1. CaGe3Se4 (No. 6): r2SCAN+rVV10 bulk modulus under hydrostatic loading 37.1 GPa
2. Mg9Si5 (P63/m): r2SCAN percentage lattice strain Δa/a at 1% volume dilatation 0.32, percent c-axis strain at 1% volumetric strain 0.35
3. MoSe2 (P-6m2): r2SCAN+rVV10 acceptor ionisation energy in the hydrogen-like model 156.3 meV, acceptor Bohr radius 4.4 Å, hydrogenic donor binding energy 90.6 meV, aB* of a hydrogen-like donor 7.7 Å, static dielectric constant for point-charge screening 10.4
4. cubic MgAg(110)/cubic CaO(100) interface, fit 2: r2SCAN+rVV10 (remark: this method failed a lab check: work of separation) W_sep 0.667 J/m2